Simulation summary

* orthorhombic DyNiGe₃ (space group Cmmm): ab initio molecular dynamics (r2SCAN, at a learned potential's melting point) heat of fusion by ab initio dynamics 146.0 kJ/mol, change of volume on melting 7.3 %, volume of the crystal at the calculated melting point, by ab initio dynamics 18.67 Å³ per atom, density of the melt at the calculated melting point, by ab initio dynamics 7.28 g/cm³, mean diffusion coefficient of the melt's atoms at the calculated melting point, by ab initio dynamics 1.3 10⁻⁵ cm²/s, density of states at the Fermi level of the melt at the calculated melting point, by ab initio dynamics 0.47 per eV and atom
* tetragonal Ti₃Si₂ (space group P4/mbm): ab initio molecular dynamics (r2SCAN, at a learned potential's melting point) heat of fusion by ab initio dynamics 197.0 kJ/mol, change of volume on melting 6.7 %, volume of the crystal at the calculated melting point, by ab initio dynamics 16.35 Å³ per atom, density of the melt at the calculated melting point, by ab initio dynamics 3.81 g/cm³, mean diffusion coefficient of the melt's atoms at the calculated melting point, by ab initio dynamics 2.6 10⁻⁵ cm²/s, density of states at the Fermi level of the melt at the calculated melting point, by ab initio dynamics 0.96 per eV and atom
* half-Heusler CaAuBi: ab initio molecular dynamics (r2SCAN, at a learned potential's melting point) heat of fusion by ab initio dynamics 71.4 kJ/mol, change of volume on melting 4.7 %, volume of the crystal at the calculated melting point, by ab initio dynamics 29.23 Å³ per atom, density of the melt at the calculated melting point, by ab initio dynamics 8.06 g/cm³, density of states at the Fermi level of the melt at the calculated melting point, by ab initio dynamics 0.38 per eV and atom
* hexagonal PrRhIn (space group P6̄2m): ab initio molecular dynamics (r2SCAN, at a learned potential's melting point) heat of fusion by ab initio dynamics 69.3 kJ/mol, change of volume on melting 7.5 %, volume of the crystal at the calculated melting point, by ab initio dynamics 24.14 Å³ per atom, density of the melt at the calculated melting point, by ab initio dynamics 7.65 g/cm³, mean diffusion coefficient of the melt's atoms at the calculated melting point, by ab initio dynamics 1.4 10⁻⁵ cm²/s, density of states at the Fermi level of the melt at the calculated melting point, by ab initio dynamics 0.64 per eV and atom
* hexagonal DyAuGe (space group P6₃mc): ab initio molecular dynamics (r2SCAN, at a learned potential's melting point) heat of fusion by ab initio dynamics 87.3 kJ/mol, change of volume on melting 6.8 %, volume of the crystal at the calculated melting point, by ab initio dynamics 22.50 Å³ per atom, density of the melt at the calculated melting point, by ab initio dynamics 9.96 g/cm³, mean diffusion coefficient of the melt's atoms at the calculated melting point, by ab initio dynamics 1.7 10⁻⁵ cm²/s, density of states at the Fermi level of the melt at the calculated melting point, by ab initio dynamics 0.48 per eV and atom
* MgAu2In2 (space group Pmmn): ab initio molecular dynamics (r2SCAN, at a learned potential's melting point) heat of fusion by ab initio dynamics 71.0 kJ/mol, change of volume on melting 3.9 %, volume of the crystal at the calculated melting point, by ab initio dynamics 22.20 Å³ per atom, density of the melt at the calculated melting point, by ab initio dynamics 9.33 g/cm³, density of states at the Fermi level of the melt at the calculated melting point, by ab initio dynamics 0.35 per eV and atom
* Tm2In3 (space group Fdd2), temperature: melting, phases: both: ab initio molecular dynamics (r2SCAN, at a learned potential's melting point) heat of fusion by ab initio dynamics 71.0 kJ/mol, change of volume on melting 5.3 %, density of the melt at the calculated melting point, by ab initio dynamics 8.09 g/cm³, mean diffusion coefficient of the melt's atoms at the calculated melting point, by ab initio dynamics 0.5 10⁻⁵ cm²/s, density of states at the Fermi level of the melt at the calculated melting point, by ab initio dynamics 0.65 per eV and atom, volume of the crystal at the calculated melting point, by ab initio dynamics 26.60 Å³ per atom